Calculated properties

We ran r2SCAN meta-GGA on Cd5(BO3)3Cl [Cm] and found that its ΔE_hull is 4 meV atom⁻¹, its cohesive energy per atom is 4.69 eV/atom and its theoretical density is 5.66 g cm⁻³.
We ran HSE06 + SOC on electrons in Zn2SnSiAs4 [I-42m] and found that its highest power factor normalised by the relaxation time at 600 K with a Seebeck coefficient of magnitude no less than 100 microvolts per K is 14 ×10¹⁰ W/(m K² s) and its highest power factor normalised by the relaxation time at 900 K with a Seebeck coefficient of magnitude no less than 100 microvolts per K is 29 ×10¹⁰ W/(m K² s).